Simulation summary

Crystal	Symmetry	Case	Theory	Computed band gap [eV]
TaTiCoO$_{6}$	P4$_{2}$nm	-	hybrid DFT (HSE06)	2.79
Zn$_{2}$IrSr	R3m	-	HSE12s	0.00
Zn$_{5}$NiTi$_{2}$	I4/mmm	-	hybrid DFT (HSE06)	0.00
GaZr$_{4}$B	P4/mcc	5 GPa	DFT (r2SCAN)	0.00